{"formula": "SrZnSbH", "sg": "P3m1", "xc": "MACE-MPA-0 (machine-learned potential)", "lowest optical-branch frequency at the BZ center (negative for an imaginary mode) [cm-1]": 105.6}
{"formula": "Sc3Ru2Zn", "sg": "P4/mmm", "xc": "PET-OMat-S (machine-learned potential)", "lowest optical-branch frequency at the BZ center (negative for an imaginary mode) [cm-1]": 90.50}
{"formula": "lithium metagermanate (Li2GeO3)", "sg": "Cc", "xc": "rigid-ion Morse (force field)", "lowest optical-branch frequency at the BZ center (negative for an imaginary mode) [cm-1]": 117.6}
{"formula": "LiAlSnS4", "sg": "I-4", "xc": "DFT (PBEsol)", "lowest optical-branch frequency at the BZ center (negative for an imaginary mode) [cm-1]": 99.43}
{"formula": "wurtzite-derived Mg2SbN3", "case": "-1.6% strain applied along the [001] axis", "xc": "DFT (PBEsol)", "lowest optical-branch frequency at the BZ center (negative for an imaginary mode) [cm-1]": 135.4, "Tr(κ_L)/3 at 300 K [W/m-K]": 36.23, "directionally averaged lattice thermal conductivity at 300 K without isotope scattering [W/m-K]": 37.50}
{"formula": "Ca3AlN3", "sg": "P4/mmm", "xc": "SG4", "lowest optical-branch frequency at the BZ center (negative for an imaginary mode) [cm-1]": 118.1}
{"formula": "B7N6Sb", "sg": "R3m", "xc": "DFT (PBEsol)", "lowest optical-branch frequency at the BZ center (negative for an imaginary mode) [cm-1]": 43.48}
{"formula": "NbTaMo4", "sg": "Cmm2", "xc": "SevenNet-l3i5 (machine-learned potential)", "lowest optical-branch frequency at the BZ center (negative for an imaginary mode) [cm-1]": 37.65}
{"formula": "MgIn2GeN4", "sg": "I-42m", "xc": "HSE06 hybrid DFT", "lowest optical-branch frequency at the BZ center (negative for an imaginary mode) [cm-1]": 146.0}
{"formula": "K3F2Cl", "sg": "P-3m1", "xc": "WC", "lowest optical-branch frequency at the BZ center (negative for an imaginary mode) [cm-1]": 84.15}
{"formula": "Mg4HfSnO8", "sg": "F-43m", "xc": "r2SCAN meta-GGA", "lowest optical-branch frequency at the BZ center (negative for an imaginary mode) [cm-1]": 136.4, "Tr(κ_L)/3 at 300 K [W/m-K]": 18.85, "directionally averaged lattice thermal conductivity at 300 K without isotope scattering [W/m-K]": 19.27}
{"formula": "dimolybdenum nitride (Mo2N)", "sg": "P-31m", "xc": "PET-OMat-S (machine-learned potential)", "lowest optical-branch frequency at the BZ center (negative for an imaginary mode) [cm-1]": 118.9}